Calculated properties

Compound	Space group	System	Theory	Computed minimum direct band gap [eV]	Strain energy E<sub>s</sub> [meV/atom]	Uniaxial stress σ (positive in tension) [GPa]
monoclinic CuSn<sub>2</sub>GaO<sub>4</sub>	C2/m, monoclinic	under uniaxial strain of +1% in the [001] direction	HSE12s	2.467	0.727	1.626